{"compound": "VFe2Pd6", "space_group": "C2/m, #12", "method": "r2SCAN + spin-orbit coupling", "magnetic anisotropy field H_K [T]": 1.9, "magnetic hardness parameter κ": 1.42, "theoretical maximum energy product [kJ/m³]": 45, "μ₀M_spin [T]": 0.48}